DFT results

Compound, Space group, Functional, Result
ZnBeO2, Pna21, r²SCAN+rVV10, unit cell volume (Z = 4) 142.9 Å³
tetragonal NbRh, "P4/mmm, no. 123", DFT-r2SCAN, unit cell volume (2 atoms) 31.26 Å³
cubic BaSrHfTiO6, "F-43m, no. 216", SevenNet-l3i5 (machine-learned potential), unit cell volume (40 atoms) 543.2 Å³
rhombohedral Hg6ZnS2Se5, "R3m, no. 160", vdW-DF-cx, unit cell volume (hexagonal axes) 1164 Å³; number of formula units Z 3
orthorhombic Ru6Co6CuNi3, "Fmm2, no. 42", DFT-r2SCAN, unit cell volume (64 atoms) 768.5 Å³
orthorhombic TlAgSe2, "Cmcm, no. 63", DFT-r2SCAN, unit cell volume 441.0 Å³; number of atoms in the cell 16
rhombohedral Lu2Se3 (lutetium(III) selenide), "R-3c, no. 167", DFT-HSE06, unit cell volume (hexagonal axes) 821.1 Å³; number of formula units Z 6
monoclinic Ga3AlAs3P, "Pm, no. 6", DFT-PBEsol, unit cell volume 176.5 Å³; number of atoms in the cell 8